{"compound": "Ir-Co-Al compound IrCoAl2", "space_group": "Fm-3m", "method": "LDA", "cell volume V [Å³]": 195.5, "number of formula units Z": 4}
{"compound": "Ti-Au-In compound Ti3AuIn2", "space_group": "P4/mmm", "method": "r2SCAN", "cell volume V (6 atoms) [Å³]": 111.2, "volume per atom [Å³]": 18.54}
{"compound": "ordered Hf0.25Zr0.75O2", "space_group": "Amm2", "method": "PBE", "cell volume V (24 atoms) [Å³]": 275.2}
{"compound": "Ruddlesden–Popper K2SrTa2O7", "method": "r2SCAN", "cell volume V [Å³]": 344.7, "number of formula units Z": 2}